Simulation summary

BaMnO3 in P63mc was studied in r2SCAN meta-GGA, where its cohesive energy equals 5.38 eV per atom. Within r2SCAN meta-GGA, Ga2 Mn1 S4 in P-42m (at 300 K) is found to have a median mean free path Λ of thermal energy carriers of 110 nm, a median heat-carrier speed of 2.6 km s⁻¹ and a median heat-carrier lifetime of 38 ps. CaAgIn2 in R3m was studied in DFT (PBEsol), where its bulk modulus B0 equals 45 GPa. Within HSE06 hybrid DFT, Ag1 Cl4 Na1 Zn1 in Imma is found to have a computed Eg^dir of 3.85 eV and a computed electronic band gap Eg with SOC included of 3.83 eV.